DFT results

Q: What does r2SCAN give for Ni5Pt6Zn intermetallic (space group #65)?
A: The field gradient Vzz (Zn) is -1.74 ×10²¹ V/m², the field gradient's asymmetry (Zn) is 0.30, the quadrupole coupling size (Zn) is 5.12 MHz and the highest NQR line (Zn) is 1.51 MHz.

Q: What does r2SCAN give for VMn3Ir12 intermetallic (space group #123)?
A: The field gradient Vzz (V) is -0.14 ×10²¹ V/m², the field gradient's asymmetry (V) is 0.00, the quadrupole coupling size (V) is 0.180 MHz and the highest NQR line (V) is 0.038 MHz.

Q: What does r2SCAN+U give for the bismuth zinc cobalt oxide BiZnCoO5 (space group #14)?
A: The field gradient Vzz (Bi) is -15.6 ×10²¹ V/m², the field gradient's asymmetry (Bi) is 0.45, the quadrupole coupling size (Bi) is 159 MHz, the highest NQR line (Bi) is 26.1 MHz, the field gradient Vzz (Zn) is 6.23 ×10²¹ V/m² and the field gradient's asymmetry (Zn) is 0.21.

Q: What does r2SCAN+rVV10 give for the francium lithium niobium sulfide Fr2LiNbS4 (space group #2)?
A: The field gradient Vzz (Li) is -0.055 ×10²¹ V/m², the field gradient's asymmetry (Li) is 0.60, the quadrupole coupling size (Li) is 0.053 MHz, the highest NQR line (Li) is 0.028 MHz, the field gradient Vzz (Nb) is 2.46 ×10²¹ V/m² and the field gradient's asymmetry (Nb) is 0.70.

Task: estimate the r2SCAN+rVV10 result for Ta3Te2Se4 (space group #187).
Answer: field gradient Vzz (Te) -11.3 ×10²¹ V/m² and field gradient's asymmetry (Te) 0.00

Task: estimate the r2SCAN result for FrCr3S5 (space group C2/m).
Answer: field gradient Vzz (Fr) -27.7 ×10²¹ V/m² and field gradient's asymmetry (Fr) 0.29

Q: What does r2SCAN+rVV10 give for CdPb2O2IBr (space group #8)?
A: The field gradient Vzz (Cd) is -19.7 ×10²¹ V/m², the field gradient's asymmetry (Cd) is 0.15, the field gradient Vzz (I) is 11.9 ×10²¹ V/m², the field gradient's asymmetry (I) is 0.50, the quadrupole coupling size (I) is 198 MHz and the highest NQR line (I) is 56.9 MHz.

Task: estimate the r2SCAN result for HfCo4Ag intermetallic (space group #216).
Answer: field gradient Vzz (Hf) 0.00 ×10²¹ V/m², field gradient Vzz (Co) -3.25 ×10²¹ V/m², field gradient's asymmetry (Co) 0.00, quadrupole coupling size (Co) 33.0 MHz, highest NQR line (Co) 7.06 MHz and field gradient Vzz (Ag) 0.00 ×10²¹ V/m²

Task: estimate the r2SCAN result for the silver gallium aluminum sulfide AgGaAl4S8 (space group #111).
Answer: field gradient Vzz (Ag) -6.28 ×10²¹ V/m², field gradient's asymmetry (Ag) 0.00, field gradient Vzz (Ga) -0.94 ×10²¹ V/m², field gradient's asymmetry (Ga) 0.00, quadrupole coupling size (Ga) 3.88 MHz and highest NQR line (Ga) 1.94 MHz

Q: What does r2SCAN give for SrSn intermetallic (space group #62)?
A: The field gradient Vzz (Sr) is 3.05 ×10²¹ V/m², the field gradient's asymmetry (Sr) is 0.30, the quadrupole coupling size (Sr) is 22.5 MHz, the highest NQR line (Sr) is 3.72 MHz, the field gradient Vzz (Sn) is -19.0 ×10²¹ V/m² and the field gradient's asymmetry (Sn) is 0.49.

Q: What does r2SCAN give for CsPTeO5 (space group #2)?
A: The field gradient Vzz (Te) is -62.0 ×10²¹ V/m² and the field gradient's asymmetry (Te) is 0.22.

Q: What does r2SCAN give for La3Rh3Ga intermetallic (space group #63)?
A: The field gradient Vzz (Ga) is 11.8 ×10²¹ V/m², the field gradient's asymmetry (Ga) is 0.27, the quadrupole coupling size (Ga) is 48.8 MHz and the highest NQR line (Ga) is 24.7 MHz.